Computed values

[PBEsol] SrZn₂Si₂ (strontium zinc silicide) [Imm2]: unit cell volume (10 atoms) = 186.7 Å³
[r2SCAN] NbP (niobium phosphide) [P6₃/mmc]: unit cell volume = 76.95 Å³, number of formula units Z = 2, volume per atom = 19.24 Å³
[r2SCAN] Ca-Ir-Zn compound Ca₂IrZn₂ [Immm]: unit cell volume = 211.9 Å³, number of formula units Z = 2, volume per atom = 21.19 Å³
[HSE06] scheelite-type LuVO4 [I41/a]: unit cell volume = 272.9 Å³, number of atoms in the cell = 24
[r2SCAN] V₂CoB₃ (vanadium cobalt boride) [Cmcm]: unit cell volume = 207.1 Å³, number of formula units Z = 4
[LDA] Al₂Ga₃BN₆ [P3m1]: unit cell volume (Z = 1) = 122.5 Å³, volume per atom = 10.21 Å³
[r2SCAN] Cs₅Fe₂P₄ (cesium iron phosphide) [C2]: unit cell volume (Z = 2) = 765.4 Å³
[HSE06] TaIrGa5 [P4/mmm]: unit cell volume = 114.6 Å³, number of formula units Z = 1
[PBEsol] LiHg₂GaTe₄ (lithium mercury gallium telluride) [I-4]: unit cell volume = 505.6 Å³, number of atoms in the cell = 16, volume per atom = 31.60 Å³
[r²SCAN+U] V2W2O11 [P-1]: unit cell volume = 389.7 Å³, number of formula units Z = 2
[r2SCAN] Li-Hg compound Li₃Hg [P6/mmm]: unit cell volume (4 atoms) = 71.00 Å³
[r2SCAN] Y₆Ge₃Se₂S [C2/m]: unit cell volume = 590.9 Å³, number of atoms in the cell = 24
[HSEsol] ordered Mg₀.₂₅Cd₀.₇₅S [P3m1]: unit cell volume = 192.3 Å³, number of atoms in the cell = 8
[PBEsol] AgTe₂Se [I4/mmm]: unit cell volume (Z = 2) = 198.9 Å³
[r2SCAN] Y2RuPd [Fm-3m]: unit cell volume (16 atoms) = 325.8 Å³
[MACE-MPA-0 (machine-learned potential)] Li₂TaNbO₆ (lithium tantalum niobium oxide) [P4/mmm]: unit cell volume = 125.9 Å³, number of formula units Z = 1